First-principles data

Within PBEsol, AlGa4InSb6 (space group P3m1, No. 156) is found to have a lowest q = 0 optical phonon frequency ν_opt (minus sign if imaginary) of 26.49 cm^-1.

LiPdAu (space group Imma) (1 + 1 superlattice) was studied in r2SCAN, where its mean atomic volume equals 17.9 Å³/atom.